## Pt2Si on Si(110), with segregated Se
r2SCAN meta-GGA results
interface energy per unit area: 0.49 J/m²

## MoCrLi4O6 (space group C2, no. 5)
r2SCAN+U results
minimum molybdenum–oxygen bond distance d_min: 1.91 Å
minimum chromium–oxygen bond distance d_min: 1.98 Å
minimum lithium–oxygen bond distance d_min: 2.03 Å